Calculated properties

When SrLa2Sc2O7 in No. 139 is calculated with r2SCAN meta-GGA, the computed bandgap energy is 3.9 eV.
When Na2HF in No. 166 is calculated with r2SCAN meta-GGA, the energy above the hull (EAH) is 6 meV per atom, the cohesion energy is 2.96 eV per atom and the ρ is 2.14 g cm⁻³.
We ran r2SCAN meta-GGA on ZrNi2Si2 in No. 129 and found that its unscreened Drude plasma frequency ħω_p is 4.08 eV, its unscreened plasma energy (minimum over polarisation directions) is 3.13 eV, its lowest plasmon frequency is 19.23 eV, its α_s (opaque sample) is 47 %, its T_vis of a 10 nm film is 24 % and its width of the hyperbolic frequency range is 0.00 eV.
When ordered AlTa0.5Nb0.5O4 in No. 3 is calculated with HSE06+BSE, the binding energy E_bind of the lowest momentum-direct exciton is 0.869 eV, the energy of the first bright exciton is 4.495 eV, the onset of the high-absorption region (α ≥ 10/μm) is 4.362 eV, the reflectivity R(λ = 589 nm) is 14.69 % and the n(589 nm) is 2.243.
When Sc2Cu2Si3 in Cmcm is calculated with r2SCAN meta-GGA, the reflectance at 450 nm is 50 %, the reflectance at 550 nm is 51 %, the reflectance at 633 nm is 52 % and the reflectance at 650 nm is 52 %.
When TaAu3Zn2 in P4/mmm is calculated with r2SCAN meta-GGA, the unscreened Drude plasma frequency ħω_p is 6.79 eV, the unscreened plasma energy (minimum over polarisation directions) is 5.12 eV, the lowest plasmon frequency is 12.53 eV, the localized surface plasmon resonance quality factor −ε_1/ε_2 at 633 nm is 0.78, the α_s (opaque sample) is 30 % and the T_vis of a 10 nm film is 36 %.
We ran r2SCAN meta-GGA on Cu2GaAl2 in No. 59 and found that its CIELAB lightness is 83, its colour parameter a* is -1, its CIELAB b* (+ yellow, − blue) is -3 and its CIELAB chroma is 3.
We ran r²SCAN+rVV10 with HSE06 band edges on Ba vacancy in Ba2GeTe2Se2 in P21/m (site 2e at 0.23 0.25 0.56, in the growth that favours it most) and found that its charge-state +2 formation energy (E_F at the VB maximum) is 1.98 eV, its charge-state 0 formation energy (E_F at the VB maximum) is 1.95 eV, its charge-state -1 formation energy (E_F at the VB maximum) is 2.02 eV and its charge-state -2 formation energy (E_F at the VB maximum) is 2.62 eV.
When Cs2Fe(CO3)2 in No. 12 is calculated with HSE06 hybrid DFT, the computed smallest valence-to-conduction band separation at the same k-point is 4.02 eV.
When La2GaGe2 in No. 12 is calculated with r2SCAN meta-GGA, the interband contribution to ε_2 at 3 eV is 16 and the interband contribution to ε_2 at 5 eV is 9.1.
We ran r2SCAN meta-GGA on ScNi2Ge in No. 194 and found that its reflectance at 450 nm is 39 %, its reflectance at 550 nm is 41 %, its reflectance at 633 nm is 45 % and its reflectance at 650 nm is 47 %.
We ran r2SCAN meta-GGA on BaAg2 in P6/mmm and found that its Debye temperature from elastic constants is 167.0 K.